Simulation summary

1. Ga₂NaPt (No. 62): r2SCAN+rVV10 energy of formation -0.50 eV/atom
2. FeGe₂Nb₂ (No. 12): r²SCAN volume 15.4 Å³/atom
3. Cl₃Pu (No. 176), (0001) biaxial strain, ε = +3%: HSE net moment 1.25 μB/atom
4. amorphous Sr49Si43La8 oxide: a learned potential density 3.905 g/cm³, number density 64.820 atoms/nm³, mean coordination of the cations 5.673